Simulation summary

crystal	symmetry	case	functional	result
AlSiO3	P-31m	-	hybrid DFT (HSE06)	lattice thermal conductivity in its best direction at 300 K by the Boltzmann equation in HSE06 94.86 W/(m K)
Hf2(CN2)N2	P-3m1	-	hybrid DFT (HSE06)	lattice thermal conductivity in its best direction at 300 K by the Boltzmann equation in HSE06 3.38 W/(m K)
orthorhombic Mg4 N4 Ti1	Cmcm, #63	temperature: 300	hybrid DFT (HSE06)	lattice thermal conductivity in its best direction at 300 K by the Boltzmann equation in HSE06 14.89 W/(m K); mean lattice thermal conductivity with one isotope of each element at 300 K by the Boltzmann equation in HSE06 13.82 W/(m K); share of the heat-carrying phonons' scattering that is by four-phonon collisions at 300 K by the Boltzmann equation in HSE06 3.4 %; free path beyond which half of the heat is carried at 300 K by the Boltzmann equation in HSE06 57.1 nm; lattice thermal conductivity along a at 300 K by the Boltzmann equation in HSE06 11.88 W/(m K); lattice thermal conductivity along b at 300 K by the Boltzmann equation in HSE06 14.04 W/(m K)